Crystal; Symmetry; Functional; Result
yttrium oxide iodide (YOI); P4/nmm, #129; r²SCAN, averaged at 300 K; mean hole effective mass m_h* 0.70 m0
potassium bromoplatinite (K2PtBr4); P4/mmm, #123; r²SCAN+rVV10, averaged at 300 K; mean hole effective mass m_h* 3.99 m0
Cu9Ga13S24; P-4, #81; a calculation of effective masses (r²SCAN on HSE06+D3's structure, without spin-orbit coupling); "mean hole effective mass m_h* 1.26 m0; electron DOS mass 0.21 m0; electron effective mass in the lightest direction 0.22 m0; electron effective mass in the heaviest direction 0.24 m0; vertical energy gap from the conduction band edge to the next band up 0.53 eV; m*_DOS,h 2.02 m0"
Ba3LaP3; R3c, #161; r²SCAN+rVV10, averaged at 300 K; mean hole effective mass m_h* 0.59 m0
Pb2InI5; I4/mcm; r²SCAN+rVV10, averaged at 300 K; mean hole effective mass m_h* 0.85 m0
Ga4GeSiS4; R3m, #160; r²SCAN+rVV10, averaged at 300 K; mean hole effective mass m_h* 0.41 m0
KZn4AsP2; R3m; r²SCAN, averaged at 300 K; mean hole effective mass m_h* 0.53 m0
KInO2; R-3m, #166; r²SCAN, averaged at 300 K; mean hole effective mass m_h* 2.14 m0